First-principles data

At the r2SCAN level, GdClF2 (Cmcm, no. 63) shows a 300 K effective density of valence-band states NV of 3.5e+20 cm⁻³, a spacing between the uppermost valence band and the next one of like spin of 0.52 eV and a depth of the opposite-spin valence-band top below the VBM of 0.04 eV.
At the r²SCAN with HSE06 band edges level, aluminum at the hafnium position (Al_Hf) in Hf3Sr2O8 (C2/m, no. 12) (4h site at (0, 0.26, 0.5)) (remark: further charges may be stable) shows an emission linewidth at 300 K for electron capture by the 0 charge state of 0.77 eV.
According to HSE06, TiCsSeS2 (P-1, no. 2) has a theoretical bandgap of 1.79 eV.
According to r2SCAN, Sn4In2NiY2 (Cmmm, no. 65) has a net magnetic moment μ of 0.00 μB per atom.